First-principles data

MACE-MPA-0 (machine-learned potential) predicts that CdLa2MnO6 (space group R-3) has a unit cell volume (hexagonal axes, Z = 3) of 400.3 Å³. vdW-DF3-opt2 gives HoPt3 (space group Pm-3m) a unit cell volume (4 atoms) of 67.76 Å³ and a volume per atom of 16.94 Å³. DFT-r2SCAN gives ErV4Al8 (space group I4/mmm) a unit cell volume of 435.2 Å³ and a number of formula units Z of 2. MS1 gives NaAu3HfTe4 (space group P-43m) a unit cell volume of 271.1 Å³ and a number of formula units Z of 1. r²SCAN+U predicts that Sr2TiNbO6 (space group C2/m) has a unit cell volume (Z = 2) of 250.6 Å³ and a volume per atom of 12.53 Å³. DFT-PBEsol predicts that LaGaOTe2 (space group Pca21) has a unit cell volume of 488.2 Å³ and a number of atoms in the cell of 20. MACE-MPA-0 (machine-learned potential) gives MnFeCo (space group P3m1) a unit cell volume of 32.15 Å³ and a number of atoms in the cell of 3. DFT-PBEsol gives Ti3In5 (space group Pmmm) a unit cell volume (8 atoms) of 155.4 Å³. MACE-MPA-0 (machine-learned potential) gives rock-salt plutonium monobismuthide a unit cell volume (8 atoms) of 269.5 Å³. DFT-PBEsol predicts that Li2AgAsSeS3 (space group Cm) has a unit cell volume of 339.6 Å³, a number of formula units Z of 2 and a volume per atom of 21.22 Å³. DFT-r2SCAN predicts that SrMgTe2 (space group R-3m) has a unit cell volume (hexagonal axes, Z = 3) of 380.6 Å³. HSE03 predicts that CaPdP (space group Pmc21) has a unit cell volume of 238.2 Å³, a number of atoms in the cell of 12 and a volume per atom of 19.85 Å³.